Simulation summary

* CaZn2P2 [P-3m1]: an estimate of the branch point (r2SCAN) charge neutrality level above the VBM 0.17 eV
* HgGe2O5 [C2/c]: an estimate of the branch point (r2SCAN) charge neutrality level above the VBM 2.49 eV